- monoclinic GaAlSe3 (Cc): at 0 K, r2SCAN+rVV10 maximum clamped Pockels coefficient r^S 7.77 pm/V, maximum n³r (clamped) 127.0 pm/V, maximum clamped electro-optic figure of merit n³r/ε (ε along the field) 12.24 pm/V